First-principles data

| formula | symmetry | theory | remark | result |
|---|---|---|---|---|
| Cs2PdAuCl5 | P4/mmm, No. 123 | LDA | - | net magnetic moment per formula unit 0.00 μB |
| InPa2O6 | P-3m1, No. 164 | r2SCAN+rVV10 | - | net magnetic moment 0.00 μB per formula unit |
| In25Se24 | Cm | r2SCAN+rVV10 | - | magnetic moment 0.00 μB/formula unit |
| KAg2Cl3 | P-3m1 | r2SCAN+rVV10 | - | magnetic moment 0.00 μB/formula unit |
| RaSrI4 | P21 | HSEsol | - | net magnetic moment 0.00 μB per formula unit |
| Ba6CaNi2W3O18 | P-3m1, No. 164 | r²SCAN | - | magnetic moment per formula unit 0.00 μB |
| Mn4Rh4Ir3PtSi4 | P-43m, No. 215 | SCAN+rVV10 | another spin order may be lower | net moment 19.99 μB per formula unit |
| RbBrCl4 | I4/mcm, No. 140 | GGA-PBE | - | magnetic moment 0.00 μB/formula unit |